Simulation summary

| formula | symmetry | theory | result |
|---|---|---|---|
| NaCrF6 | P-1 | r2SCAN+U | unit-cell volume 109.0 Å³; number of formula units Z 1 |
| Pb4Pd | Ccce, no. 68 | MACE-MPA-0 (machine-learned potential) | unit-cell volume 571.7 Å³; number of formula units Z 4 |
| AgF4La | P4/mmm, no. 123 | rMS-RPBEl | unit-cell volume 101.7 Å³; number of formula units Z 1; volume per atom 16.94 Å³ |
| BiS2V | P-1, no. 2 | DFT (r2SCAN) | unit-cell volume (8 atoms) 174.5 Å³; volume per atom 21.81 Å³ |
| RuMo2 | P-3m1 | DFT (PBEsol) | unit-cell volume 44.31 Å³; number of atoms in the cell 3 |
| Ba2CuPdSb2 | P-6m2, no. 187 | r2SCAN+rVV10 | unit-cell volume 175.6 Å³; number of atoms in the cell 6; volume per atom 29.27 Å³ |
| Ti3MnCo4 | Im-3m | DFT (PBEsol) | unit-cell volume 196.0 Å³; number of atoms in the cell 16; volume per atom 12.25 Å³ |
| Ag2K2Se4Zr | C2/m, no. 12 | DFT (LDA) | unit-cell volume (Z = 2) 419.9 Å³ |
| Cs2YIO6 | Fm-3m | hybrid DFT (HSE06) | unit-cell volume 610.8 Å³; number of formula units Z 4; volume per atom 15.27 Å³ |
| Ga3Zn5 | I-4m2, no. 119 | DFT (r2SCAN) | unit-cell volume (16 atoms) 246.9 Å³ |
| Ni2AuSn2Sb2 | R-3m | DFT (r2SCAN) | unit-cell volume (hexagonal axes, 21 atoms) 425.0 Å³ |
| MoO3 (molybdic oxide) | R3c, no. 161 | DFT (r2SCAN) | unit-cell volume (hexagonal axes, Z = 6) 323.3 Å³ |
| YbOCl | P213 | r2SCAN+rVV10 | unit-cell volume 204.7 Å³; number of formula units Z 4 |
| GaHfInS5 | P-3m1, no. 164 | r2SCAN+rVV10 | unit-cell volume 357.3 Å³; number of formula units Z 2 |
| BeCuF4 | P21/c, no. 14 | DFT (r2SCAN) | unit-cell volume (12 atoms) 112.0 Å³; volume per atom 9.337 Å³ |
| Ba2CuZn | R3m, no. 160 | DFT (r2SCAN) | unit-cell volume (hexagonal axes) 453.5 Å³; number of atoms in the cell 12 |
| AlCuPd2 | Fm-3m, no. 225 | BEEF-vdW | unit-cell volume (Z = 4) 228.0 Å³ |
| SnSe | I4mm | r2SCAN+rVV10 | unit-cell volume 108.2 Å³; number of formula units Z 2 |
| Cu2O4Sc | I41/a, no. 88 | HISS | unit-cell volume (Z = 4) 273.8 Å³ |
| Ga2KN2Sn2Th2 | R-3m, no. 166 | r2SCAN+rVV10 | unit-cell volume (hexagonal axes, 81 atoms) 2070 Å³ |
| O3Sr4 | R-3m, no. 166 | rev-vdW-DF2 | unit-cell volume (hexagonal axes) 441.6 Å³; number of atoms in the cell 21 |
| Cl6LiSrTl | P312, no. 149 | r2SCAN+D4 | unit-cell volume 239.3 Å³; number of atoms in the cell 9 |
| L12 FeNi3 | Pm-3m, no. 221 | DFT (PBEsol) | unit-cell volume 42.41 Å³; number of formula units Z 1 |
| Ta2MoCo9 | R3m | DFT (PBEsol) | unit-cell volume (hexagonal axes) 409.1 Å³; number of formula units Z 3 |